At the DFT-r2SCAN level, Ni<sub>2</sub>HfGe (No. 194) shows an E<sub>hull</sub> of 26 meV/atom, an E<sub>coh</sub> of 5.51 eV atom⁻¹, a density of states at the Fermi level of 0.73 per eV per atom, a bare Sommerfeld coefficient of 6.92 mJ/(mol K²), a ρ of 10.93 g/cm3 and an energy of formation including the spin-orbit interaction of -0.625 eV atom⁻¹.